{"compound": "BaAgSn", "space_group": "P63/mmc", "method": "DFT (r2SCAN)", "reflectivity at 450 nm [%]": 15, "reflectivity at 550 nm [%]": 58, "reflectivity at 633 nm [%]": 64, "reflectivity at 650 nm [%]": 64}
{"compound": "KLaTe2", "space_group": "R-3m, No. 166", "system": "La vacancy (V_La), at the allowed chemical potentials that minimize its formation energy", "method": "r²SCAN+rVV10 with HSE06 band edges", "remark": "further charges may be stable", "E_f(q = -3, EF = E_VBM) [eV]": 5.60}
{"compound": "Y3GaO6", "space_group": "Cmc21, No. 36", "system": "Ga 2p, reference: gallium, in space group 64", "method": "DFT (r2SCAN)", "binding energy EB (E_VBM = 0) [eV]": 1115.23, "shift in binding energy [eV]": -1.17, "ΔBE (initial-state contribution) [eV]": -3.21, "final-state screening contribution to the chemical shift [eV]": 2.04}
{"compound": "Na3CrNp2N6", "space_group": "C2/m, No. 12", "method": "DFT (r2SCAN)", "opposite-spin valence band edge below the VBM [eV]": 0.55, "opposite-spin conduction band edge above the CBM [eV]": 0.57}
{"compound": "LiCaSbSiO6", "space_group": "P42/n", "method": "DFT (r2SCAN)", "calculated direct band gap [eV]": 3.73}
{"compound": "film of tetragonal MgTa2O6(100) on cubic RuSi(100)", "method": "r²SCAN+rVV10", "work of separation W_sep [J m⁻²]": 1.15, "shortest interfacial contact distance [Å]": 1.77, "interfacial dipole energy [eV]": 0.75}
{"compound": "haidingerite (CaHAsO4·H2O)", "system": "interstitial Ca (Ca_i), at the allowed chemical potentials that minimize its formation energy", "method": "r²SCAN+rVV10 with HSE06 band edges", "remark": "further charges may be stable", "formation energy with the Fermi level at midgap [eV]": 1.29}
{"compound": "cubic ZnTe(100)/cubic CdSe(100) heterojunction, coincidence cell 3", "method": "r²SCAN+rVV10 with dielectric-dependent hybrid r²SCAN band edges", "remark": "this method missed its lab check", "CBO (ZnTe relative to CdSe) [eV]": 1.47, "experiment": "the interface of ZnTe with CdSe: conduction band offset = 1.35 eV (ZnTe's edge is the higher, film)"}
{"compound": "Ta4N5(1 0 0) surface", "space_group": "I4/m, No. 87", "system": "6.8 Å thick", "method": "hybrid DFT (HSE06)", "vacuum work function [eV]": 2.8}
{"compound": "Na2YNpO6", "space_group": "P21/c, No. 14", "method": "DFT (r2SCAN)", "hull distance [meV/atom]": 42, "E_coh per atom [eV per atom]": 5.58, "theoretical density [g/cm³]": 5.71, "energy of formation including the spin-orbit interaction [eV per atom]": -2.856}
{"compound": "quadruple perovskite SrCu3Sn4O12", "method": "DFT (r2SCAN)", "average on-site harmonic force constant for strontium [N/m]": 128, "average on-site harmonic force constant for copper [N/m]": 204, "average on-site harmonic force constant for tin [N/m]": 407, "average on-site harmonic force constant for oxygen [N/m]": 212}
{"compound": "C4H7Al3FN2O12P3", "space_group": "P-1", "method": "r²SCAN+rVV10", "Vzz(F) [×10²¹ V/m²]": -6.84, "quadrupole asymmetry parameter for fluorine": 0.55}
{"compound": "La4BiAsTe2", "space_group": "P2/m", "method": "r²SCAN+rVV10", "imaginary part of the interband dielectric function at 3 eV": 8.2, "imaginary part of the interband dielectric function at 5 eV": 9.3}
{"compound": "AlAs", "system": "Li migration by the interstitial mechanism, zinc-blende, charge +1", "method": "DFT (r2SCAN)", "migration energy Em for 3D transport [eV]": 0.69}
{"compound": "interface of In0.1875Al0.625Ga0.1875N with Al0.875In0.125N, coherently strained to (0001)-oriented GaN", "method": "HSE06 + spin-orbit coupling", "remark": "this method failed a lab check: barrier for holes", "VBO (In0.1875Al0.625Ga0.1875N relative to Al0.875In0.125N) [eV]": 0.191}
{"compound": "BaPd2Zn9", "space_group": "I41/amd, No. 141", "method": "DFT (r2SCAN)", "magnitude of the Pd quadrupole coupling constant [MHz]": 78.8, "highest ν_NQR(Pd) [MHz]": 22.9}
{"compound": "Ni5B3", "space_group": "I4/mcm", "method": "DFT (r2SCAN)", "remark": "metallic, and in good metals electrons carry most of the heat", "bulk-to-shear modulus ratio": 2.77, "compressional wave velocity [km s⁻¹]": 7.07, "shear wave velocity [km s⁻¹]": 3.49, "mean sound speed [km s⁻¹]": 3.92, "characteristic Debye temperature Θ [K]": 573, "minimum lattice thermal conductivity κ_min [W m⁻¹ K⁻¹]": 1.9}
{"compound": "AgAuIn2", "space_group": "Pmc21, No. 26", "system": "(1,1) superlattice", "method": "DFT (r2SCAN)", "near-Fermi-level density of states (DOS, window half-width ≈ 0.4 eV) [states/eV per atom]": 0.314}
{"compound": "RaVSeS2", "space_group": "Amm2", "method": "r²SCAN+rVV10", "mean atoms-in-molecules (AIM) basin volume for Ra [Å3]": 29.4, "mean atoms-in-molecules (AIM) basin volume for V [Å3]": 9.1, "mean atoms-in-molecules (AIM) basin volume for Se [Å3]": 28.6, "mean atoms-in-molecules (AIM) basin volume for S [Å3]": 26.2}
{"compound": "La2Cu2Ga", "space_group": "Immm", "method": "DFT (r2SCAN)", "imaginary part of the interband dielectric function at 0.5 eV": 63, "imaginary part of the interband dielectric function at 0.75 eV": 47, "imaginary part of the interband dielectric function at 1 eV": 39, "imaginary part of the interband dielectric function at 1.25 eV": 38, "imaginary part of the interband dielectric function at 1.5 eV": 35, "imaginary part of the interband dielectric function at 2 eV": 21}
{"compound": "YNi3Ge2", "space_group": "C2/m, No. 12", "method": "DFT (r2SCAN)", "remark": "the magnetic order is undecided", "max. atomic moment [μB]": 0.30, "magnetization [T]": 0.05, "magnitude of the spin polarisation of the Fermi-level density of states [%]": 1, "energy of the lowest non-ferromagnetic order relative to the ferromagnetic state [meV per magnetic atom]": 1}
{"compound": "L10 TaIr", "system": "+1.5% axial strain along [100] at fixed cross-section", "method": "DFT (r2SCAN)", "mean NN distance [Å]": 2.806, "shortest bond length from Ta to its first coordination sphere [Å]": 2.806, "maximum first-shell Ta–neighbour separation r_max [Å]": 2.915}
{"compound": "LiInSi2O6", "space_group": "C2/c", "method": "DFT (r2SCAN)", "hull distance [meV/atom]": 0.0, "E_coh per atom [eV per atom]": 5.69, "theoretical density [g/cm³]": 4.03}
{"compound": "Ba4RhAuZn2", "space_group": "P-6m2", "method": "r²SCAN+rVV10", "imaginary part of the interband dielectric function at 0.5 eV": 62, "imaginary part of the interband dielectric function at 0.75 eV": 34, "imaginary part of the interband dielectric function at 1 eV": 25, "imaginary part of the interband dielectric function at 1.25 eV": 28, "imaginary part of the interband dielectric function at 1.5 eV": 15, "imaginary part of the interband dielectric function at 2 eV": 9.8}